Calculated properties

Crystal & Functional & Interfacial dipole shift [eV] \\
\hline
CaF$_2$(111) (Fm-3m) on top of ZnS(0001)A (P6$_3$mc) [4H polytype] & r²SCAN+rVV10 & -0.97 \\